We ran r2SCAN on Fe3Pd3Pt2 in Cmmm and found that its D(EF) with spin-orbit interaction is 0.54 per eV per atom.